Ga2IrLaRh (P4/nmm, #129) by r2SCAN -> shortest Rh–Ga bond length 2.48 Å, shortest Ir–Ga bond length 2.51 Å, shortest La–Rh bond length 3.26 Å
Ag4In4Sr (I4/m, #87) by r2SCAN -> reflectance at a wavelength of 450 nm 75 %, reflectance at a wavelength of 550 nm 74 %, reflectance at a wavelength of 633 nm 71 %, reflectance at a wavelength of 650 nm 71 %
BiSiTe3 (P-31m), at 600 K by r²SCAN+rVV10 -> median v_g of heat-carrying phonons along the κ_max direction 1.2 km/s, median lifetime of phonons carrying heat along the best-conducting direction 12 ps
K2NpTaO6 (Fm-3m) by r2SCAN -> formation energy -2.94 eV/atom
RbMnF4·H2O (C2/c, #15) by r²SCAN+U -> shortest O–H bond length 0.97 Å, shortest H–F bond length 1.72 Å, shortest Mn–F bond length 1.81 Å, shortest Rb–F bond length 2.76 Å
K3O6Ru2 (R3, #146) by r2SCAN -> effective mass of holes in the c direction 7.0 m0
Bi2O10Se3 (C2/c, #15) by PBEsol (remark: doubtful) -> harmonic average of the effective mass of holes over crystal directions 3.029 m0
(101)-oriented CaSrTl surface (Pnma, #62) by r2SCAN -> surface energy 0.56 J/m2